{"compound": "InZn2AgSr", "space_group": "Imm2", "method": "HSEsol", "volume of the unit cell [Å³]": 224.2, "number of atoms in the cell": 10, "volume per atom [Å³]": 22.42}
{"compound": "Ni3I2O12", "space_group": "P2", "method": "r2SCAN meta-GGA", "cell volume [Å³]": 188.4, "number of atoms in the cell": 17}
{"compound": "Ag9Mg3Sr", "space_group": "C2/m", "method": "r2SCAN meta-GGA", "volume of the unit cell (Z = 2) [Å³]": 510.9}
{"compound": "TlLiCa3O4", "space_group": "Cm", "method": "MACE-MPA-0 (machine-learned potential)", "cell volume (Z = 2) [Å³]": 309.5}
{"compound": "HgCuO2", "space_group": "P3m1", "method": "DFT (PBEsol)", "unit cell volume [Å³]": 54.49, "number of formula units Z": 1}
{"compound": "CuAg2Co", "space_group": "P-6m2", "method": "EAM (force field)", "conventional cell volume (4 atoms) [Å³]": 58.32, "volume per atom [Å³]": 14.58}
{"compound": "Au3PdNaC6N6", "space_group": "P312", "method": "DFT (PBEsol)", "volume of the unit cell (17 atoms) [Å³]": 275.6, "volume per atom [Å³]": 16.21}
{"compound": "SnAg3Te3", "space_group": "R-3", "method": "r2SCAN meta-GGA", "unit-cell volume (hexagonal axes, 42 atoms) [Å³]": 1164, "volume per atom [Å³]": 27.72}
{"compound": "Li2Cd3H", "space_group": "P-3m1", "method": "r2SCAN meta-GGA", "cell volume V [Å³]": 98.70, "number of atoms in the cell": 6, "volume per atom [Å³]": 16.45}
{"compound": "Bi2NBr2F", "space_group": "Pm", "method": "r2SCAN+rVV10", "cell volume V [Å³]": 130.4, "number of formula units Z": 1}
{"compound": "TiLaSiO4N", "space_group": "Cc", "method": "r2SCAN+rVV10", "cell volume V [Å³]": 393.9, "number of atoms in the cell": 32}
{"compound": "Fe3GeTe2", "space_group": "P63/mmc", "method": "r2SCAN+rVV10", "volume of the unit cell (Z = 2) [Å³]": 233.3}
{"compound": "AuClF2", "space_group": "Pnna", "method": "r2SCAN+rVV10", "volume of the unit cell [Å³]": 280.8, "number of formula units Z": 4}
{"compound": "Nb7HfAg8O24", "space_group": "R3", "method": "r2SCAN meta-GGA", "volume of the unit cell (hexagonal axes) [Å³]": 1477, "number of atoms in the cell": 120, "volume per atom [Å³]": 12.31}
{"compound": "AgRb5O2Te", "space_group": "P4/mmm", "method": "r2SCAN meta-GGA", "unit cell volume (9 atoms) [Å³]": 307.2}
{"compound": "Hg3Tl2Te4", "space_group": "C2/c", "method": "r2SCAN meta-GGA", "conventional cell volume (Z = 4) [Å³]": 1227}